[r2SCAN] LiBaAgGeS4 in I-4: unit cell volume = 369.6 Å³, number of formula units Z = 2